Simulation summary

With r²SCAN, we obtain for intermetallic Nb3Co2Ga (#227) a maximum local moment m_max of 1.41 μB, a magnetization of 0.38 T, an absolute DOS spin polarization at E_F of 33 % and an energy of the lowest non-ferromagnetic order relative to the ferromagnetic state of 5 meV per magnetic atom.

Calculations on thallium oxide (Tl3O2) (#164) with r2SCAN+rVV10 (remark: the magnetic order is undecided) yield a maximum local moment m_max of 0.10 μB, a magnetization of 0.03 T, an absolute DOS spin polarization at E_F of 7 % and an energy of the lowest non-ferromagnetic order relative to the ferromagnetic state of 1 meV per magnetic atom.

With r2SCAN+rVV10, we obtain for RuOCl2·2H2O (C2/m) a maximum local moment m_max of 0.57 μB and an energy of the lowest non-ferromagnetic order relative to the ferromagnetic state of -63 meV per magnetic atom.

Calculations on scandium titanium selenide (ScTiSe2) (#164) with r²SCAN yield a maximum local moment m_max of 1.38 μB, a magnetization of 0.00 T, an absolute DOS spin polarization at E_F of 0.0 % and an energy of the lowest non-ferromagnetic order relative to the ferromagnetic state of -100.7 meV per magnetic atom.

With r²SCAN, we obtain for intermetallic MnCuAl2 (#123) a maximum local moment m_max of 3.05 μB, a magnetization of 0.00 T, an absolute DOS spin polarization at E_F of 0.0 % and an energy of the lowest non-ferromagnetic order relative to the ferromagnetic state of -22 meV per magnetic atom.

Calculations on lithium copper iron sulfide (LiCuFeS2) (#11) with r²SCAN yield a maximum local moment m_max of 3.05 μB, a magnetization of 0.00 T and an energy of the lowest non-ferromagnetic order relative to the ferromagnetic state of -26 meV per magnetic atom.

With r²SCAN, we obtain for L12 NiPt3 (Pm-3m) a maximum local moment m_max of 1.08 μB, a magnetization of 0.00 T, an absolute DOS spin polarization at E_F of 0.0 % and an energy of the lowest non-ferromagnetic order relative to the ferromagnetic state of -24 meV per magnetic atom.

Calculations on HfVMoGa4 (I-4m2) with r²SCAN (remark: the magnetic order is undecided) yield a maximum local moment m_max of 0.84 μB, a magnetization of 0.00 T, an absolute DOS spin polarization at E_F of 0.0 % and an energy of the lowest non-ferromagnetic order relative to the ferromagnetic state of -1 meV per magnetic atom.

Calculations on lanthanum cobalt silicide (La8Co2Si5) (#1) with r²SCAN yield a maximum local moment m_max of 1.16 μB, a magnetization of 0.00 T, an absolute DOS spin polarization at E_F of 0.0 % and an energy of the lowest non-ferromagnetic order relative to the ferromagnetic state of -436 meV per magnetic atom.

Calculations on GdNiSi (P-6m2) with GGA-PBE yield a maximum local moment m_max of 6.99 μB, a magnetization of 1.50 T, an absolute DOS spin polarization at E_F of 9 % and an energy of the lowest non-ferromagnetic order relative to the ferromagnetic state of 4 meV per magnetic atom.

With r²SCAN, we obtain for intermetallic LaYFe4 (#216) a maximum local moment m_max of 2.63 μB, a magnetization of 0.91 T and an absolute DOS spin polarization at E_F of 78 %.

With GGA-PBE, we obtain for MnNiIr (Imm2) a maximum local moment m_max of 2.43 μB, a magnetization of 0.00 T, an absolute DOS spin polarization at E_F of 0.0 % and an energy of the lowest non-ferromagnetic order relative to the ferromagnetic state of -165 meV per magnetic atom.

Calculations on barium nickel fluoride (Ba2Ni3F12) (#2) with r2SCAN+U (remark: the magnetic order is undecided) yield a maximum local moment m_max of 1.75 μB, a magnetization of 0.20 T and an energy of the lowest non-ferromagnetic order relative to the ferromagnetic state of 0.0 meV per magnetic atom.

With r2SCAN+U, we obtain for gadolinium uranium oxide (Gd2U14O31) (#42) (remark: the magnetic order is undecided) a maximum local moment m_max of 6.85 μB.

Calculations on AgF4 (P21/c) with GGA-PBE yield a maximum local moment m_max of 0.07 μB, a magnetization of 0.03 T, an absolute DOS spin polarization at E_F of 66 % and an energy of the lowest non-ferromagnetic order relative to the ferromagnetic state of 3 meV per magnetic atom.

With r²SCAN, we obtain for UCo3C (Pm-3m) a maximum local moment m_max of 2.23 μB, a magnetization of 0.23 T, an absolute DOS spin polarization at E_F of 91 % and an energy of the lowest non-ferromagnetic order relative to the ferromagnetic state of -45.6 meV per magnetic atom.